Calculated properties

With r2SCAN+rVV10, we obtain for Sr₃GeN in Pm3̄m, no. 221 a magnetic moment on the germanium atom of 0.34 μ_B. With r2SCAN+U, we obtain for CoMnGaO₄ in P4₁22, no. 91 a magnetic moment on the cobalt atom of -2.50 μ_B and a magnetic moment on the manganese atom of 3.37 μ_B. With DFT-r2SCAN, we obtain for Ca₃ThPu₂N₆ in C2/m, no. 12 a magnetic moment on the plutonium atom of 3.73 μ_B. With DFT-r2SCAN, we obtain for Ti₃Fe₂In in P4/mmm, no. 123 a magnetic moment on the iron atom of 1.97 μ_B and a magnetic moment on the indium atom of 0.04 μ_B.